{"compound": "AgRu₄MoNb₂", "space_group": "P4/mmm, no. 123", "method": "r2SCAN", "cell volume V [Å³]": 122.7, "number of formula units Z": 1}
{"compound": "RhTeCl", "space_group": "C2/m, no. 12", "method": "r2SCAN+D3(BJ)", "conventional cell volume (Z = 4) [Å³]": 279.0}
{"compound": "Ga₃Al₂P₂As₃", "space_group": "Cm, no. 8", "method": "PET-OMAD-S+D3(BJ) (machine-learned potential)", "cell volume V [Å³]": 422.2, "number of formula units Z": 2}
{"compound": "Th₃Ge₂", "space_group": "P4/mbm, no. 127", "method": "r2SCAN", "unit cell volume [Å³]": 266.3, "number of formula units Z": 2}
{"compound": "Ni₂LaGe₂", "space_group": "I4/mmm, no. 139", "method": "PET-OMat-S (machine-learned potential)", "unit-cell volume (10 atoms) [Å³]": 175.2, "volume per atom [Å³]": 17.52}
{"compound": "TiZrCSe", "space_group": "P3̄m1, no. 164", "method": "r2SCAN", "volume of the conventional unit cell [Å³]": 119.9, "number of formula units Z": 2}
{"compound": "PbSnK₄Se₂Te₂", "space_group": "Pm, no. 6", "method": "PET-OMAD-S (machine-learned potential)", "conventional cell volume (Z = 1) [Å³]": 392.8}
{"compound": "Cu₄YLi", "space_group": "F4̄3m, no. 216", "method": "PBE", "conventional cell volume (Z = 4) [Å³]": 369.2}
{"compound": "Cd₂PbSeTe₂", "space_group": "Cm, no. 8", "method": "WC", "unit-cell volume (Z = 2) [Å³]": 431.6}
{"compound": "In4Ge2TeS", "space_group": "I-4", "method": "PBEsol", "unit cell volume [Å³]": 476.9, "number of formula units Z": 2, "volume per atom [Å³]": 29.81}
{"compound": "BaKSbO₄", "space_group": "P4/nmm, no. 129", "method": "r2SCAN+rVV10", "cell volume [Å³]": 219.2, "number of atoms in the cell": 14}
{"compound": "LaSbS₂Br₂", "space_group": "P2₁/c, no. 14", "method": "HSEsol", "unit cell volume [Å³]": 1337, "number of atoms in the cell": 48}